* La2NbVO8 (space group I-4m2): HSE (remark: doubtful: it includes the strain energy of another functional's geometry) mixing enthalpy with respect to I41/amd LaVO4 and I41/amd LaNbO4 1.705 meV atom⁻¹